DFT results

Within HSE06 hybrid DFT, C on O's site next to Zn on In's site in bixbyite In2O3 (Ia-3) is found to have a binding energy E_b (n-type limit, E_F = E_c, energy cost of separating the pair) of 1.92 eV and a binding energy E_b (neutral defects, energy cost of separating the pair) of 3.72 eV.
Within r²SCAN+rVV10, NH4Al(BH4)4 (Fddd) is found to have a per-atom electron population of the occupied B(2p) states of 2.7 and a centroid of the occupied B 2p PDOS (E_VBM = 0) of -1.07 eV.
Na2In2(HPO4)4·H2O (P-1) was studied in r2SCAN meta-GGA, where its electron effective mass for density of states calculations equals 0.50 m0, its conduction-band effective DOS at room temperature equals 9e+18 cm⁻³, its splitting between the lowest and second-lowest conduction bands equals 1.30 eV, its hole mass equals 11 m0, its effective hole mass for density of states calculations equals 10 m0 and its 300 K effective density of valence-band states N_V equals 7.9e+20 cm⁻³.
Mg2Pd4AuBi (No. 166) was studied in r2SCAN meta-GGA, where its average volume per atom equals 17 Å3/atom.
Within r2SCAN meta-GGA, Ag3AsSe3 (R3c) is found to have an effective mass of electrons in the (001) plane of 0.44 m0 and a m_e*[001] of 0.45 m0.
Within r2SCAN meta-GGA, Y2Co3Ru (No. 166) is found to have a mean Y Bader volume of 14.6 Å3, a mean Co Bader volume of 15.8 Å3 and a mean Ru Bader volume of 20.8 Å3.
VSe3 (No. 11) was studied in r²SCAN+rVV10, where its ρ equals 5.48 g/cm³.
PtS2Cl2 (C2/m) (+2.4% uniaxial strain along [010]) was studied in rev-vdW-DF2, where its lowest zone-center optical phonon frequency (negative if imaginary) equals 99.80 cm^-1.
Within r2SCAN meta-GGA, Sr2Pd3CuSb4 (P-4m2) is found to have an interband contribution to ε_2 at 0.5 eV of 64, an interband contribution to ε_2 at 0.75 eV of 39, an interband contribution to ε_2 at 1 eV of 30, an interband contribution to ε_2 at 1.25 eV of 19, an interband contribution to ε_2 at 1.5 eV of 11 and an interband contribution to ε_2 at 2 eV of 6.0.
Within r²SCAN+U, Bi10Fe8O27 (No. 8) is found to have a maximum local magnetic moment of 3.79 μ_B, a magnetization of 0.00 T and a magnetic energy difference ΔE = E_other − E_FM (lowest-energy other order) of -131 meV per magnetic atom.
Within r²SCAN+rVV10, AsN2Se2 (C2/m) is found to have a spectral reflectance R(λ) at 450 nm of 35 %, a spectral reflectance R(λ) at 550 nm of 25 %, a spectral reflectance R(λ) at 633 nm of 26 % and a spectral reflectance R(λ) at 650 nm of 25 %.
AlAs (110) covered by Hf3Al3C5 (0001) was studied in r²SCAN+rVV10 (remark: this method failed a lab check: work of separation), where its W_sep equals 1.78 J/m^2.
ordered CaTe0.125S0.875 (No. 225) was studied in r2SCAN meta-GGA, where its rigidity modulus equals 40 GPa and its modulus of elasticity equals 97 GPa.
Within GFN1-xTB (tight binding), NiAs-type AlAs (No. 194) (uniaxially strained by +1% along [0001]) (remark: doubtful: it relaxed to a cell whose proportions differ from the given one's by over 8%) is found to have a lowest zone-center optical phonon frequency (negative if imaginary) of 111.9 cm^-1.
Au (111) covered by Ag (111) was studied in r²SCAN+rVV10, where its W_sep equals 2.48 J/m^2, its minimum distance across the interface d_min equals 2.89 angstrom and its work function difference (film minus the substrate) equals -0.795 eV.
Fe(In) in CuAu-ordered In0.5Al0.5As was studied in r²SCAN+rVV10 with HSE06 band edges, where its zero-phonon transition energy for hole capture by the q = -1 defect equals 0.85 eV, its E_rel (h⁺ capture at q = -1) equals 0.08 eV, its vertical emission energy for radiative hole capture by the -1 state equals 0.78 eV and its PL FWHM (300 K, hole capture, initial charge -1) equals 0.15 eV.